DFT results

compound	space group	case	functional	electron work function [eV]
Ga₂ZnTi₅ (100) surface	I4/mmm	film 9.9 angstroms in thickness	HISS	4.02
CuPd₃Fe (100) surface	Cmcm	film 7.8 angstroms in thickness	PBEsol	4.88
Fe₂YSi₂ (103) surface	I4/mmm	Fe termination above Si	r2SCAN	3.90
Ta₂BP (11-20) surface	P6₃/mmc	film 5.0 angstroms in thickness	r2SCAN+SOC	4.38